First-principles data

| compound | space group | system | functional | result | experimental value |
|---|---|---|---|---|---|
| CCl2F2 | Fdd2 | at 1 GPa | HSE06+D3 | cell volume per atom 18.5 A^3/atom | - |
| NiAl$_{2}$Cl$_{8}$ (nickel(II) tetrachloroaluminate) | C2/c | at 300 K | r2SCAN+U+rVV10 | median free path of the heat carriers 10 nm; median group velocity of heat-carrying phonons 1.9 km/s; κ-weighted median phonon relaxation time 5.1 ps | - |
| TiMoIr6 | P-6m2 | - | r2SCAN meta-GGA | mean Bader effective charge Q$_{B}$ of Ti 1.63 e; mean Bader effective charge Q$_{B}$ of Mo 1.21 e; mean Bader effective charge Q$_{B}$ of Ir -0.47 e | - |
| scheelite-type potassium tetraoxorhenate(VII) | - | - | r2SCAN meta-GGA | ρ$_{calc}$ 4.73 g cm⁻³; energy relative to the most stable decomposition products -211 meV/atom; atomization energy per atom 5.35 eV per atom | density = 4.68 g/cm³ (tetragonal) |